First-principles data

[r²SCAN] Ba7Ru8O32 (P-4): density = 4.74 g/cm³, energy above competing phases = 28 meV/atom, cohesive energy = 4.99 eV/atom, states at Fermi level = 0.19 per eV per atom
[r²SCAN] LuV2Zn4 (I4/mmm): density = 8.25 g/cm³, cohesive energy = 3.06 eV/atom, states at Fermi level = 0.375 per eV per atom
[r²SCAN] Be16BC7 (R-3m): density = 2.41 g/cm³, energy above competing phases = 26 meV/atom, cohesive energy = 5.24 eV/atom, states at Fermi level = 0.05 per eV per atom
[r²SCAN] ZnSc8Hf3Zr4N16 (R-3m): density = 6.97 g/cm³, energy above competing phases = 28 meV/atom, cohesive energy = 6.75 eV/atom, states at Fermi level = 0.18 per eV per atom
[r2SCAN+rVV10] non-crystalline Te-Sb-Ge-Se (21 at.% Sb, 10 at.% Ge and 10 at.% Se, balance Te) (remark: a learned potential made the glass): density = 5.62 g/cm³
[r2SCAN+rVV10] Ag2GaSnSe4 (I-4): density = 5.54 g/cm³
[r2SCAN+rVV10] non-crystalline Ta-Te-O (cation ratio Ta:Te = 87:13) (remark: a learned potential made the glass): density = 7.047 g/cm³, Young's modulus = 77.039 GPa, mean coordination of the cations = 5.380, mean bond length = 1.951 Å, formation energy = -2.805 eV/atom
[r²SCAN] Mn2N (P42/mnm): density = 6.462 g/cm³, mean distance to the nearest neighbour = 1.967 Å, lattice constant a = 4.712 Å, lattice constant c = 2.867 Å, mean distance from the Mn site to its 3 nearest neighbours = 1.973 Å; vs experiment: Mn2N (phase not stated): density = 6.572 g/cm³ (X-ray density)
[r2SCAN+D4] TaMoTe4 (Pmn21): density = 8.30 g/cm³, energy above competing phases = 8 meV/atom, states at Fermi level = 0.39 per eV per atom
[r²SCAN] a-Ni-B (26 at.% B, balance Ni) (remark: a learned potential made the glass): density = 8.24 g/cm³
[r²SCAN] BaCaHfSnO6 (F-43m): density = 6.86 g/cm³
[r²SCAN] Mn4N3 (I4/mmm): density = 6.14 g/cm³, energy above competing phases = 27 meV/atom, cohesive energy = 4.46 eV/atom, states at Fermi level = 0.34 per eV per atom
[GGA-PBEsol] FeMnSe3 (P21/m): density = 6.814 g/cm³, mean distance to the nearest neighbour = 2.383 Å, lattice constant a = 6.040 Å, lattice constant b = 3.452 Å, lattice constant c = 8.326 Å, β of the conventional cell = 102.5 °
[r²SCAN] ZnBe2Se3 (Cc): density = 4.69 g/cm³, energy above competing phases = 14 meV/atom, cohesive energy = 3.67 eV/atom
[r²SCAN] MnPd5Hg2 (C2/m): density = 12.63 g/cm³, energy above competing phases = 23 meV/atom, cohesive energy = 3.36 eV/atom, states at Fermi level = 0.36 per eV per atom
[r2SCAN+rVV10] La2BiS5 (P-1): density = 5.39 g/cm³, energy above competing phases = 43 meV/atom, cohesive energy = 5.02 eV/atom